Computed values

Task: estimate the r2SCAN+D3(BJ) result for Ca2PbBr6 (C2/m).
Answer: unit cell volume 603.0 Å³ and number of formula units Z 2

Task: estimate the r2SCAN meta-GGA result for Be5Ca4Cu3 (P-6m2).
Answer: unit cell volume (12 atoms) 197.3 Å³

Q: What does DFT-LDA give for Pb3Si3Sn2 (Pm)?
A: The unit cell volume (8 atoms) is 239.4 Å³ and the volume per atom is 29.93 Å³.

Task: estimate the r2SCAN meta-GGA result for rutile CrO2 (P42/mnm).
Answer: unit cell volume 56.46 Å³ and number of atoms in the cell 6

Task: estimate the DFT-LDA result for GaInSb2 (P3m1).
Answer: unit cell volume 122.8 Å³ and number of formula units Z 1

Task: estimate the MACE-MPA-0+D3(BJ) (machine-learned potential) result for K2AgInF6 (Fm-3m).
Answer: unit cell volume 724.1 Å³ and number of atoms in the cell 40

Task: estimate the r2SCAN meta-GGA result for Ag4Cu3Al (R3m).
Answer: unit cell volume (hexagonal axes, Z = 3) 359.4 Å³ and volume per atom 14.98 Å³

Q: What does r2SCAN meta-GGA give for cubic ZrO2 (Fm-3m)?
A: The unit cell volume is 131.9 Å³ and the number of formula units Z is 4.

Q: What does r2SCAN meta-GGA give for Hf2Nb5 (R-3m)?
A: The unit cell volume (hexagonal axes, Z = 3) is 400.3 Å³.

Task: estimate the BEEF-vdW result for Ru3ZnZr8 (P4/mmm).
Answer: unit cell volume (12 atoms) 236.0 Å³ and volume per atom 19.67 Å³

Q: What does r2SCAN+D3(BJ) give for ordered PtS0.5Se1.5 (Pm)?
A: The unit cell volume (6 atoms) is 122.6 Å³ and the volume per atom is 20.44 Å³.

Q: What does HSE06 hybrid DFT give for BePPbSb (Cc)?
A: The unit cell volume (16 atoms) is 391.1 Å³ and the volume per atom is 24.44 Å³.

Q: What does vdW-DF3-opt1 give for Ta3NbMo2 (P4/mmm)?
A: The unit cell volume is 100.8 Å³ and the number of formula units Z is 1.

Q: What does r2SCAN meta-GGA give for BCdPd3 (Pm-3m)?
A: The unit cell volume (Z = 1) is 73.15 Å³.

Q: What does r2SCAN meta-GGA give for Ag3Cl3F2 (Cm)?
A: The unit cell volume is 724.5 Å³ and the number of atoms in the cell is 32.

Task: estimate the BEEF-vdW result for ordered RhPSe0.5S0.5 (P21).
Answer: unit cell volume (12 atoms) 195.5 Å³ and volume per atom 16.29 Å³

Task: estimate the PBE+U result for NaFeTi3O8 (Cm).
Answer: unit cell volume 298.7 Å³ and number of atoms in the cell 26

Task: estimate the r2SCAN meta-GGA result for LaNi3Zn2 (P6/mmm).
Answer: unit cell volume 274.3 Å³ and number of atoms in the cell 18

Q: What does HSE12 give for Mg4SSeTe2 (P3m1)?
A: The unit cell volume is 228.9 Å³ and the number of formula units Z is 1.

Q: What does DFT (PBEsol) give for Zr2Ta3Ge4 (P21/c)?
A: The unit cell volume (18 atoms) is 307.4 Å³ and the volume per atom is 17.08 Å³.

Q: What does GFN1-xTB (tight binding) give for In4PAs3 (Pmm2)?
A: The unit cell volume is 221.4 Å³, the number of formula units Z is 1 and the volume per atom is 27.67 Å³.

Q: What does DFT (PBEsol) give for CuO (P42/mmc)?
A: The unit cell volume (Z = 2) is 42.70 Å³.

Q: What does r2SCAN+rVV10 give for C2H3P (Cmc21)?
A: The unit cell volume is 309.0 Å³ and the number of formula units Z is 4.

Q: What does DFT (PBEsol) give for CaGeO6Y2 (R-3)?
A: The unit cell volume (hexagonal axes) is 374.4 Å³ and the number of formula units Z is 3.

Q: What does HSEsol give for Al2Mn3PdZr2 (P3m1)?
A: The unit cell volume is 139.6 Å³ and the number of atoms in the cell is 8.

Task: estimate the SevenNet-l3i5 (machine-learned potential) result for AgSnU (P63/mmc).
Answer: unit cell volume (Z = 2) 131.1 Å³

Task: estimate the TM result for B4NbSr (P6/mmm).
Answer: unit cell volume 66.01 Å³ and number of atoms in the cell 6

Q: What does DFT-LDA give for H6RuSr2 (Fm-3m)?
A: The unit cell volume is 411.7 Å³, the number of formula units Z is 4 and the volume per atom is 11.44 Å³.

Task: estimate the r2SCAN+U result for AgNiO4Pt (Imma).
Answer: unit cell volume 333.5 Å³ and number of formula units Z 4

Q: What does r2SCAN meta-GGA give for Cu4AgSn (C2)?
A: The unit cell volume is 169.9 Å³ and the number of atoms in the cell is 12.

Task: estimate the r2SCAN meta-GGA result for Ag5Cl2PSe4 (Amm2).
Answer: unit cell volume 566.2 Å³ and number of formula units Z 2

Task: estimate the r2SCAN meta-GGA result for Mo2SiO5 (C2/m).
Answer: unit cell volume (Z = 4) 383.4 Å³